{"formula": "ZnIn3AsSe4", "sg": "P1", "xc": "r²SCAN+rVV10", "remark": "without LO-TO splitting", "highest Γ-point phonon frequency [cm⁻¹]": 234}